| formula | space group | system | theory | remark | result |
|---|---|---|---|---|---|
| CoRuAl$_2$ | P4/mmm | - | PET-OMAD-S (machine-learned potential) | - | bulk modulus 192 GPa |
| LiMoO$_3$ | R3c | double counting: following, kelvin: 600 | PBEsol+DMFT at 600 K | - | magnetic ions' share of the states at the poorer edge of the gap by DMFT, taken as 0 if there is no gap or a wide band sets it 0.0 % |
| WMo$_3$Se$_4$I$_4$ | R3m | start: r²SCAN | GW (G0W0@r2SCAN) | - | calculated band gap 1.7 eV |
| Li$_5$CuSe$_3$ | Imm2 | - | r2SCANh | - | calculated band gap 3.1 eV |
| AlSeCl | Pnnm | gap: G0W0, wavelength: 589, thickness: 500 | r2SCAN+rVV10 with independent particles and G0W0's gap | - | spread of the onset of absorption between polarisations 0.07 eV; absorption coefficient at 589 nm 0.00 per μm; electronic permittivity by independent particles 3.70; Abbe number 35.0 |
| TaP (tantalum monophosphide) | P6$_3$/mmc | - | DFT-r2SCAN | doubtful | mean distance to the nearest neighbour 2.526 Å; lattice constant a 3.386 Å; lattice constant c 12.82 Å |
| NbMnRu2 | Fm-3m | - | DFT-r2SCAN | - | volume 15 Å³ per atom |
| Cs$_2$RbCl$_3$ | P4/mmm | - | r2SCAN+rVV10 | - | magnetic moment 0.0 μB per atom |
| CeCoGe2 | Cmcm | - | DFT-r2SCAN | - | formation energy -0.6 eV per atom |
| Zn$_2$PBr | R3m | two-dimensional structure, 4 layers | PBE+D3(BJ) | - | cleavage energy 0.3 J/m² |
| SnPb3Te4 | Pm-3m | - | DFT-PBEsol | doubtful | mean linear thermal expansion coefficient at 300 K 21.55 10⁻⁶/K; mean Grüneisen parameter at 300 K 2.409 |
| Hf$_2$TaWN$_2$ | P4mm | - | DFT-PBEsol | - | lowest optical phonon at the zone centre (negative if imaginary) 69.52 cm⁻¹ |